Calculated properties

Within HSE06 + SOC, electrons in MgHgSi2P4 [I-4] is found to have a maximum S²σ/τ at 300 K of 13 ×10¹⁰ W/(m K² s), a maximum S²σ/τ at 600 K of 41 ×10¹⁰ W/(m K² s) and a maximum S²σ/τ at 900 K of 77 ×10¹⁰ W/(m K² s).
Mobile electrons in MgPdF6 [R-3] was studied in r²SCAN + SOC (remark: The electrons are so heavy that they may hop rather than move in bands, which the calculation assumes), where its maximum S²σ/τ at 300 K equals 15 ×10¹⁰ W/(m K² s), its maximum S²σ/τ at 600 K equals 14 ×10¹⁰ W/(m K² s) and its maximum S²σ/τ at 900 K equals 11 ×10¹⁰ W/(m K² s).
P-type conduction in beta-Y2Si2O7 was studied in HSE06 + SOC, where its maximum S²σ/τ at 300 K equals 13 ×10¹⁰ W/(m K² s), its maximum S²σ/τ at 600 K equals 23 ×10¹⁰ W/(m K² s) and its maximum S²σ/τ at 900 K equals 26 ×10¹⁰ W/(m K² s).
Within HSE06 + SOC, holes in Ba2SrSnO [Imma] is found to have a max. power factor/τ (Seebeck magnitude ≥ 100 μV/K, T = 600 K) of 8.3 ×10¹⁰ W/(m K² s) and a max. power factor/τ (Seebeck magnitude ≥ 100 μV/K, T = 900 K) of 15 ×10¹⁰ W/(m K² s).